Sr3Ga2Al4 in C2/m was studied in DFT (r2SCAN), where its average partial charge on strontium by Bader partitioning equals 1.30 e, its average partial charge on gallium by Bader partitioning equals -1.55 e and its average partial charge on aluminum by Bader partitioning equals -0.20 e.
CaNb2O4 in Pbcm was studied in DFT (r2SCAN), where its average partial charge on calcium by Bader partitioning equals 1.60 e, its average partial charge on niobium by Bader partitioning equals 1.80 e and its average partial charge on oxygen by Bader partitioning equals -1.30 e.
Hf6MoPd in I4/mmm was studied in DFT (r2SCAN), where its average partial charge on hafnium by Bader partitioning equals 0.48 e, its average partial charge on molybdenum by Bader partitioning equals -1.26 e and its average partial charge on palladium by Bader partitioning equals -1.62 e.
Pr3NbO4Cl6 in P63/m was studied in DFT (r2SCAN), where its average partial charge on praseodymium by Bader partitioning equals 2.23 e, its average partial charge on niobium by Bader partitioning equals 2.84 e, its average partial charge on oxygen by Bader partitioning equals -1.26 e and its average partial charge on chlorine by Bader partitioning equals -0.75 e.